Simulation summary

Ca₂Fe₂Ge₂C in C2/m, No. 12 / HSE12s / conventional cell volume (14 atoms): 228.7 Å³
CaTe₂O₅ in P2₁/c, No. 14 / r²SCAN0 / unit cell volume: 539.8 Å³ / number of formula units Z: 4
Na₃CePa₂Te₆ in C2/m, No. 12 / r²SCAN+rVV10 / volume of the conventional unit cell (Z = 2): 774.0 Å³ / volume per atom: 32.25 Å³
BiMgO₃F in Amm2, No. 38 / DFT-r2SCAN / unit-cell volume (Z = 2): 150.4 Å³
CsNa₂P in Pmmn, No. 59 / r²SCAN+rVV10 / volume of the unit cell: 249.8 Å³ / number of formula units Z: 2
L12 PtAu₃ / PET-OMAD-S (machine-learned potential) / cell volume (Z = 1): 65.49 Å³ / volume per atom: 16.37 Å³
Li2VNbO6 in P4/m / DFT-PBEsol / unit cell volume: 103.3 Å³ / number of formula units Z: 1
InGa₂N₃ in P3m1, No. 156 / PET-OMat-S (machine-learned potential) / cell volume V: 79.04 Å³ / number of atoms in the cell: 6 / volume per atom: 13.17 Å³
Hf5Zn4 in I4/mmm / DFT-r2SCAN / unit-cell volume: 328.7 Å³ / number of atoms in the cell: 18 / volume per atom: 18.26 Å³
ordered AlSe₀.₅S₀.₅ in R3m, No. 160 / SevenNet-l3i5+D3(BJ) (machine-learned potential) / conventional cell volume (hexagonal axes, 12 atoms): 272.8 Å³
BaSb₂O₄ in R3̄m, No. 166 / SevenNet-0+D3(BJ) (machine-learned potential) / unit-cell volume (hexagonal axes, Z = 3): 409.2 Å³
CaRhGeN in P4/nmm, No. 129 / DFT-PBEsol / cell volume V: 130.3 Å³ / number of atoms in the cell: 8
Hf₂Ta₄Si₃Ge in Amm2, No. 38 / DFT-r2SCAN / conventional cell volume: 328.6 Å³ / number of formula units Z: 2 / volume per atom: 16.43 Å³
Ca₂MnN₃ in Cmce, No. 64 / DFT-r2SCAN / volume of the conventional unit cell (48 atoms): 647.5 Å³
hexagonal Dy(OH)₃ / r²SCANh / cell volume: 119.0 Å³ / number of formula units Z: 2
NbWMo2Si2Ge6 in Imm2 / SevenNet-l3i5 (machine-learned potential) / conventional cell volume (Z = 2): 363.2 Å³